Values from experiment

[lab-measured] Zr0.9Hf0.1Zn2 (Fd-3m, MgCu2 type): Sommerfeld coefficient = 42.3 mJ/(mol K²)
[lab-measured] Cu0.57Zr0.43 (amorphous, rapidly quenched): Sommerfeld coefficient = 3 mJ/(mol K²)